DFT results

* Sr2MgFeO6 [Fm-3m]: r2SCAN+U highest zero-field quadrupole resonance frequency of the O nuclei 1.34 MHz